monoclinic La₂MnZrS₆ in P2₁/c, monoclinic
functional: r²SCAN
vibrational entropy S_vib at T = 50 K: 35 J/(mol K)
vibrational entropy S_vib at T = 100 K: 108 J/(mol K)
vibrational entropy S_vib at T = 200 K: 235 J/(mol K)
vibrational entropy S_vib at T = 298 K: 324 J/(mol K)
vibrational entropy S_vib at T = 600 K: 492 J/(mol K)
vibrational entropy S_vib at T = 1000 K: 618 J/(mol K)

K2CaInSb2 in Ibam
functional: r²SCAN+rVV10
E_hull: 66 meV atom⁻¹
atomisation energy per atom: 2.73 eV atom⁻¹
total DOS at the Fermi energy: 0.22 per eV per atom
unrenormalized Sommerfeld coefficient γ_0: 3.12 mJ/(mol K²)
ρ: 3.68 g/cm³
formation energy with SOC: -0.678 eV atom⁻¹

tetragonal Hf₃Pd₁₂Zn in P4/mmm, tetragonal
functional: r²SCAN
E_hull: 0.0 meV atom⁻¹
atomisation energy per atom: 5.13 eV atom⁻¹
total DOS at the Fermi energy: 0.36 per eV per atom
unrenormalized Sommerfeld coefficient γ_0: 13.6 mJ/(mol K²)
ρ: 12.57 g/cm³
formation energy with SOC: -0.765 eV atom⁻¹

orthorhombic Rb₂PtAs₂ in Cmcm, orthorhombic
functional: a learned potential, harmonic, on a structure that the potential relaxed and DFT didn't
upper-to-lower edge frequency ratio of the lowest phonon band gap (machine-learning potential, 1 if no gap): 1.27
ZPE (MLIP): 20.2 meV atom⁻¹
MLIP vibrational entropy S_vib at 298 K: 230.5 J/(mol K)